First-principles data

| compound | symmetry | theory | result |
|---|---|---|---|
| CuFe₅Rh₆ | #65 | r2SCAN | conventional cell volume (24 atoms) 319.4 Å³; volume per atom 13.31 Å³ |
| AlC₂NbTi₂ | #186 | r2SCAN | conventional cell volume 154.6 Å³; number of formula units Z 2 |